At the DFT (r2SCAN) level, niobium gallium carbide MAX phase (#194) shows a bulk modulus of 188 GPa.